Simulation summary

| Formula | Symmetry | Theory | Volume of the unit cell (3 atoms) [Å³] |
|---|---|---|---|
| hexagonal lanthanum fluorosulfide (LaSF) | P-6m2, #187 | GGA-PBEsol | 57.69 |